Computed values

- Cs₄AuICl₂ (I4/mmm): r2SCAN+rVV10 mean Bader charge on cesium atoms 0.82 e, mean Bader charge on gold atoms -0.78 e, mean Bader charge on iodine atoms -0.78 e, mean Bader charge on chlorine atoms -0.87 e
- C₈H₈N₂O₄S₂ (P2₁/c): r2SCAN+rVV10 mean Bader charge on carbon atoms 0.74 e, mean Bader charge on hydrogen atoms 0.11 e, mean Bader charge on oxygen atoms -1.16 e, mean Bader charge on nitrogen atoms -1.31 e, mean Bader charge on sulfur atoms 0.20 e
- La₃Ir₂Si₃ (Cmcm): r²SCAN mean Bader charge on lanthanum atoms 1.43 e, mean Bader charge on iridium atoms -1.92 e, mean Bader charge on silicon atoms -0.15 e
- TlBr₂Cl (Pnna): r2SCAN+rVV10 mean Bader charge on thallium atoms 1.23 e, mean Bader charge on bromine atoms -0.35 e, mean Bader charge on chlorine atoms -0.52 e
- MgInBr3 (Pnma): r2SCAN+rVV10 mean Bader charge on magnesium atoms 1.71 e, mean Bader charge on indium atoms 0.74 e, mean Bader charge on bromine atoms -0.82 e
- La2NSe (R3m): r²SCAN mean Bader charge on lanthanum atoms 1.57 e, mean Bader charge on nitrogen atoms -1.84 e, mean Bader charge on selenium atoms -1.30 e
- La₂NS (R-3m): r²SCAN mean Bader charge on lanthanum atoms 1.66 e, mean Bader charge on nitrogen atoms -1.87 e, mean Bader charge on sulfur atoms -1.44 e
- La₂Ag₁₂Al₅ (R-3m): r²SCAN mean Bader charge on lanthanum atoms 1.58 e, mean Bader charge on silver atoms -0.58 e, mean Bader charge on aluminum atoms 0.75 e
- SmAg₂Ge₂ (I4/mmm): r²SCAN mean Bader charge on samarium atoms 1.59 e, mean Bader charge on silver atoms -0.24 e, mean Bader charge on germanium atoms -0.55 e
- K₄Pd(PO₄)₂ (C2/m): r²SCAN mean Bader charge on potassium atoms 0.87 e, mean Bader charge on palladium atoms 0.81 e, mean Bader charge on phosphorus atoms 3.83 e, mean Bader charge on oxygen atoms -1.49 e
- SrAuZn2In (I4mm): r²SCAN mean Bader charge on strontium atoms 1.43 e, mean Bader charge on gold atoms -1.16 e, mean Bader charge on zinc atoms 0.02 e, mean Bader charge on indium atoms -0.31 e
- SbP₃O₉ (Cc): r²SCAN mean Bader charge on antimony atoms 2.24 e, mean Bader charge on phosphorus atoms 3.88 e, mean Bader charge on oxygen atoms -1.54 e